DFT results

Within PBEsol, V2CuS4 (No. 216) is found to have a crystallographic density Dx of 4.37 g/cm³ and a density of states at the Fermi energy of 0.44 per eV per atom. As measured, V2CuS4 (spinel, Fd-3m) has a density of 4.12 g/cm³ (X-ray density).